Crystal; Symmetry; System; Functional; Remark; Result
Li2CaZrCl8; P-1; -; r2SCAN+rVV10; -; calculated minimum direct band gap 3.60 eV
VZr2SSe5; Cm; -; HSE06+D3(BJ); -; net magnetization 0.16 μB per atom
Ti2Cr3Si; R-3m; -; r2SCAN; -; "EFG tensor eigenvalue Vzz for Ti -1.47 ×10²¹ V/m²; electric field gradient asymmetry η at the titanium nucleus 0.00; magnitude of the Ti quadrupole coupling constant 8.79 MHz; Ti NQR frequency ν_NQR (highest line) 1.88 MHz; EFG tensor eigenvalue Vzz for Cr 2.94 ×10²¹ V/m²; electric field gradient asymmetry η at the chromium nucleus 0.32"
LiSr2Be(B2O5)(BO3); P2_1/c; at 300 kelvin; r2SCAN; -; "lattice thermal conductivity κL 1.1 W/m·K; isotope-pure lattice thermal conductivity (LTC) 1.1 W/m·K; lattice thermal conductivity at a grain size of 100 nm 1.0 W/m·K; lattice thermal diffusivity (D_lat) 0.50 mm²/s; volumetric heat capacity at constant volume 2.24 MJ/(m³ K)"
non-crystalline Al27.2Lu12.8O60; -; -; r2SCAN+rVV10; "a learned potential made the glass; this method failed its lab check; its conductivities tend to be low"; 600 K thermal conductivity by the Allen-Feldman (AF) method 1.13 W/m·K
amorphous Al2SiO5; -; F on O's site, mean over sites, Fermi level at the valence band's top, against F2 molecules and O2 molecules; HSE06; "this method failed its lab check; a learned potential made the glass; HSE06 spreads holes too much in silica"; "formation energy in charge state +1 -2.32 eV; formation energy in charge state -1 5.90 eV"
Pd5Cu4; I4/mmm; -; r2SCAN; -; "nearest-neighbour Pd–Cu distance 2.63 Å; nearest-neighbour Pd–Pd distance 2.66 Å"
Li2NiGe2; P4/mbm; -; r2SCAN; -; formation energy from the elements -0.27 eV per atom
Y3AuAl3Ge2; P-62m; -; r2SCAN; -; V/N 20.3 Å3/atom
Sc2AlCrS6; R3; -; r2SCAN+SOC; -; magnetic polarization J (spin only) 0.18 T
KReH2Br8; P-1; -; r2SCAN+rVV10; -; formation energy from the elements -0.58 eV per atom
Y4ScSe5; I4/mmm; -; r2SCAN; -; "CIELAB lightness 77; CIELAB red-green coordinate a* 6; CIELAB b* (+ yellow, − blue) 45; colour coordinate C* (CIELAB) 46"
Pt7Au; Fm-3m; -; PBEsol; -; V/N 15.3 Å3/atom
Li2BaMg2Ga2; R-3m; -; LDA; -; average DOS within approximately ±0.2 eV of the Fermi level 0.702 states/eV per atom
K2CaTa2O7; I4/mmm; -; HSE06; -; calculated energy gap 3.61 eV
Al2CrS4; Fd-3m; -; r2SCAN; -; "absorption cross section per unit volume of a small sphere in water from 400 to 700 nm 3.1 μm²/μm³; absorption cross section per unit volume of a small sphere in water from 700 to 1350 nm 9.6 μm²/μm³"